Computed values

[HSE06+SOC] perovskite BaHfS₃, mobile electrons: highest power factor over relaxation time (with a coefficient of at least 100 microvolt per K, 300 K) = 15 ×10¹⁰ W/(m K² s)
[r²SCAN] CaMgMo₂N₄ [P3̄m1]: net moment = 0.00 μB/atom